Computed values

Compound & Space group & Functional & Result \\
\hline
Li6WAs4 & P63mc & DFT-r2SCAN & ΔE$_{hull}$ 0.0 meV atom⁻¹; E$_{coh}$ 3.27 eV atom⁻¹; theoretical density 4.13 g cm⁻³; spin-orbit-corrected formation energy per atom -0.636 eV atom⁻¹ \\
Co$_2$MnSe$_4$ (cobalt manganese selenide) & Fd-3m & DFT-HSE06 & electronic contribution to the dielectric constant 11.7; refraction index 3.43; double refraction 0.000; sub-bandgap reflectance 0.300; high-frequency polarizability α$_∞$ 24.6 Å³ per formula unit \\
intermetallic CrMnRh$_4$Al$_2$ & P4/mmm & OFR2 & volume per atom 13 Å3/atom \\
intermetallic Ta$_6$NbRh & Amm2 & DFT-r2SCAN & K$_0$ 213 GPa \\